Calculated properties

[r²SCAN] monoclinic strontium copper iridium oxide (SrCuIrO6) (space group No. 5): maximum spin moment within an atomic sphere = 0.55 μ_B
[r²SCAN] SrCrTeO6 (space group P-31c): maximum spin moment within an atomic sphere = 1.64 μ_B
[r2SCAN+U] monoclinic strontium chromium tin oxide (Sr3CrSn2O9) (space group No. 12): maximum spin moment within an atomic sphere = 1.68 μ_B
[r2SCAN+U] orthorhombic magnesium vanadium oxide (MgV2O5) (space group No. 63): maximum spin moment within an atomic sphere = 0.70 μ_B